First-principles data

FeNbTe2 [Pmna] by r²SCAN+rVV10 → hull distance 63 meV atom⁻¹, cohesive energy 4.52 eV per atom, Fermi-level density of states 0.37 per eV per atom, γ_band 3.52 mJ/(mol K²), crystal density 7.11 g/cm³, SOC-corrected formation energy -0.340 eV per atom
Sr2Au4Sn3Bi [P-4m2] by r2SCAN meta-GGA → hull distance 14 meV atom⁻¹, cohesive energy 3.49 eV per atom, Fermi-level density of states 0.38 per eV per atom, γ_band 9.1 mJ/(mol K²), crystal density 9.78 g/cm³, SOC-corrected formation energy -0.558 eV per atom
U2Co2Sn [P4/mbm, No. 127] by r2SCAN meta-GGA → hull distance 32 meV atom⁻¹, cohesive energy 4.87 eV per atom, Fermi-level density of states 1.01 per eV per atom, γ_band 11.85 mJ/(mol K²), crystal density 12.66 g/cm³, SOC-corrected formation energy -0.197 eV per atom
Mg2Zn16Ga [R3m, No. 160] by r2SCAN meta-GGA → hull distance 43 meV atom⁻¹, cohesive energy 1.58 eV per atom, Fermi-level density of states 0.26 per eV per atom, γ_band 11.8 mJ/(mol K²), crystal density 6.62 g/cm³
V4Mn3Ga [Pmmm] by r2SCAN meta-GGA → hull distance 60 meV atom⁻¹, cohesive energy 4.10 eV per atom, Fermi-level density of states 0.63 per eV per atom, γ_band 11.84 mJ/(mol K²), crystal density 6.63 g/cm³
Sc2MgFeC [P4/mmm] by r2SCAN meta-GGA → hull distance 96 meV atom⁻¹, cohesive energy 4.68 eV per atom, Fermi-level density of states 0.32 per eV per atom, γ_band 3.75 mJ/(mol K²), crystal density 3.71 g/cm³
TaV5C6 [C2/m] by r2SCAN meta-GGA → hull distance 84 meV atom⁻¹, cohesive energy 6.95 eV per atom, Fermi-level density of states 0.42 per eV per atom, γ_band 11.8 mJ/(mol K²), crystal density 7.52 g/cm³, SOC-corrected formation energy -0.536 eV per atom
Mg3Rh2Si3 [Pnma] by r2SCAN meta-GGA → hull distance 86 meV atom⁻¹, cohesive energy 4.26 eV per atom, Fermi-level density of states 0.39 per eV per atom, γ_band 7.28 mJ/(mol K²), crystal density 4.53 g/cm³
Zr4TaZn3 [P4/mmm, No. 123] by r2SCAN meta-GGA → hull distance 51 meV atom⁻¹, cohesive energy 4.58 eV per atom, Fermi-level density of states 0.68 per eV per atom, γ_band 12.88 mJ/(mol K²), crystal density 8.09 g/cm³, SOC-corrected formation energy -0.193 eV per atom
Co3Si4 [Pnma, No. 62] by r2SCAN meta-GGA → hull distance 76 meV atom⁻¹, cohesive energy 5.06 eV per atom, Fermi-level density of states 0.14 per eV per atom, γ_band 2.38 mJ/(mol K²), crystal density 5.77 g/cm³
NbIrGa [P-62m] by r2SCAN meta-GGA → hull distance 0.0 meV atom⁻¹, cohesive energy 6.10 eV per atom, Fermi-level density of states 0.37 per eV per atom, γ_band 2.64 mJ/(mol K²), crystal density 12.7 g/cm³, SOC-corrected formation energy -0.630 eV per atom
WFe2Be [Fm-3m, No. 225] by r2SCAN meta-GGA → hull distance 225 meV atom⁻¹, cohesive energy 5.17 eV per atom, Fermi-level density of states 0.34 per eV per atom, γ_band 3.24 mJ/(mol K²), crystal density 10.79 g/cm³, SOC-corrected formation energy 0.113 eV per atom
Ni3Cu [Pm-3m] by r2SCAN meta-GGA → hull distance 54 meV atom⁻¹, cohesive energy 4.41 eV per atom, Fermi-level density of states 0.83 per eV per atom, γ_band 7.84 mJ/(mol K²), crystal density 9.30 g/cm³
ordered Hf0.5Zr0.5Ga3 [P4/mmm, No. 123] by r2SCAN meta-GGA → hull distance 47 meV atom⁻¹, cohesive energy 4.06 eV per atom, Fermi-level density of states 0.40 per eV per atom, γ_band 3.76 mJ/(mol K²), crystal density 8.41 g/cm³, SOC-corrected formation energy -0.419 eV per atom
Sc4Zn2GaAl [R-3m, No. 166] by r2SCAN meta-GGA → hull distance 0.0 meV atom⁻¹, cohesive energy 3.69 eV per atom, Fermi-level density of states 0.61 per eV per atom, γ_band 11.52 mJ/(mol K²), crystal density 4.52 g/cm³
CaCu4Au8 [I4/mmm, No. 139] by r2SCAN meta-GGA → hull distance 0.0 meV atom⁻¹, cohesive energy 3.71 eV per atom, Fermi-level density of states 0.26 per eV per atom, γ_band 7.9 mJ/(mol K²), crystal density 14.31 g/cm³, SOC-corrected formation energy -0.251 eV per atom
Ni2Si [P-62m, No. 189] by r2SCAN meta-GGA → hull distance 0.0 meV atom⁻¹, cohesive energy 5.18 eV per atom, Fermi-level density of states 0.30 per eV per atom, γ_band 2.13 mJ/(mol K²), crystal density 7.51 g/cm³; vs observed: Ni2Si (Pnma): density 7.2 g/cm³ (290 K)
Hf3Rh2PdGaAl2 [Amm2, No. 38] by r2SCAN meta-GGA → hull distance 7 meV atom⁻¹, cohesive energy 5.77 eV per atom, Fermi-level density of states 0.45 per eV per atom, γ_band 9.54 mJ/(mol K²), crystal density 10.64 g/cm³, SOC-corrected formation energy -0.871 eV per atom
La4MgCo [F-43m, No. 216] by r2SCAN meta-GGA → hull distance 19 meV atom⁻¹, cohesive energy 3.75 eV per atom, Fermi-level density of states 0.93 per eV per atom, γ_band 13.20 mJ/(mol K²), crystal density 5.95 g/cm³
Ag6GeO4(SeO4) [I4_1/amd, No. 141] by r2SCAN meta-GGA → hull distance 0.0 meV atom⁻¹, cohesive energy 3.55 eV per atom, Fermi-level density of states 0.03 per eV per atom, γ_band 1.1 mJ/(mol K²), crystal density 6.70 g/cm³
BaSr2Au8Sn3 [C2/m, No. 12] by r2SCAN meta-GGA → hull distance 19 meV atom⁻¹, cohesive energy 3.65 eV per atom, Fermi-level density of states 0.37 per eV per atom, γ_band 12.3 mJ/(mol K²), crystal density 11.11 g/cm³, SOC-corrected formation energy -0.594 eV per atom
Mg2In7 [P-31m, No. 162] by r2SCAN meta-GGA → hull distance 33 meV atom⁻¹, cohesive energy 2.29 eV per atom, Fermi-level density of states 0.39 per eV per atom, γ_band 8.28 mJ/(mol K²), crystal density 6.30 g/cm³
CaYPd4Ge2 [P-6m2, No. 187] by r2SCAN meta-GGA → hull distance 87 meV atom⁻¹, cohesive energy 4.57 eV per atom, Fermi-level density of states 0.49 per eV per atom, γ_band 9.36 mJ/(mol K²), crystal density 7.72 g/cm³
ScZrSnC [P-3m1] by r2SCAN meta-GGA → hull distance 23 meV atom⁻¹, cohesive energy 5.98 eV per atom, Fermi-level density of states 0.48 per eV per atom, γ_band 4.56 mJ/(mol K²), crystal density 6.10 g/cm³, SOC-corrected formation energy -0.835 eV per atom
BaCu2Se3 [P2_1/m, No. 11] by r2SCAN meta-GGA → hull distance 50 meV atom⁻¹, cohesive energy 3.79 eV per atom, Fermi-level density of states 0.25 per eV per atom, γ_band 3.48 mJ/(mol K²), crystal density 5.83 g/cm³
Sc4Pt3 [R-3, No. 148] by r2SCAN meta-GGA → hull distance 59 meV atom⁻¹, cohesive energy 5.88 eV per atom, Fermi-level density of states 0.67 per eV per atom, γ_band 11.13 mJ/(mol K²), crystal density 9.68 g/cm³, SOC-corrected formation energy -1.128 eV per atom
LaRu3B2 [P6/mmm] by r2SCAN meta-GGA → hull distance 50 meV atom⁻¹, cohesive energy 6.31 eV per atom, Fermi-level density of states 0.62 per eV per atom, γ_band 8.70 mJ/(mol K²), crystal density 9.46 g/cm³
rock-salt DyAs by r2SCAN meta-GGA → hull distance 0.0 meV atom⁻¹, Fermi-level density of states 0.08 per eV per atom, γ_band 0.38 mJ/(mol K²), crystal density 8.07 g/cm³
V3CrFe2 [P4/mmm, No. 123] by r2SCAN meta-GGA → hull distance 11 meV atom⁻¹, cohesive energy 4.54 eV per atom, Fermi-level density of states 0.62 per eV per atom, γ_band 8.76 mJ/(mol K²), crystal density 6.84 g/cm³
Ba4RhAuZn2 [P-6m2, No. 187] by r²SCAN+rVV10 → hull distance 18 meV atom⁻¹, cohesive energy 3.12 eV per atom, Fermi-level density of states 0.56 per eV per atom, γ_band 10.64 mJ/(mol K²), crystal density 5.42 g/cm³, SOC-corrected formation energy -0.387 eV per atom
Y6Ir5Ag [Immm] by r2SCAN meta-GGA → hull distance 7 meV atom⁻¹, cohesive energy 6.06 eV per atom, Fermi-level density of states 0.42 per eV per atom, γ_band 11.8 mJ/(mol K²), crystal density 10.86 g/cm³, SOC-corrected formation energy -0.771 eV per atom
RhPtCu3 [C2/m, No. 12] by r2SCAN meta-GGA → hull distance 76 meV atom⁻¹, cohesive energy 4.61 eV per atom, Fermi-level density of states 0.61 per eV per atom, γ_band 7.25 mJ/(mol K²), crystal density 12.6 g/cm³, SOC-corrected formation energy -0.050 eV per atom